Simulation summary

Li4IrN2 (space group P63/mmc) by r2SCAN with the coupling to phonons => Sommerfeld constant γ from r2SCAN 5.07 mJ/(mol K²)